## (100) Ni5CaSi2 surface in Immm, terminated by Ni5CaSi2 over Ni5CaSi2
r2SCAN results
E_vac − E_F: 4.0 eV

## MgHf2Pt2 in P4/mbm, (100) surface, ending in Pt over Hf
r2SCAN results
E_vac − E_F: 4.3 eV

## (211) Ir2AlO6 surface in Pbcn
r2SCAN results
E_vac − E_F: 5.8 eV

## MgTiAu4 in Cmmm, (010) surface, 8.6 Å film
MS-PBEl results
E_vac − E_F: 4.9 eV

## (103) Sc3GeS2 surface in Immm, terminated by Sc3GeS2 over Sc3GeS2
r2SCAN results
E_vac − E_F: 3.4 eV

## Sr2Rh3Ir in R-3m, (0001) surface, ending in Ir over Sr
r2SCAN results
E_vac − E_F: 3.0 eV

## TiWSeS3, isolated sheet
HSE12s results
remark: doubtful
E_vac − E_F: 6.2 eV

## Ti3GaC in Cmcm, (001) surface, ending in Ti over C
r2SCAN results
E_vac − E_F: 3.8 eV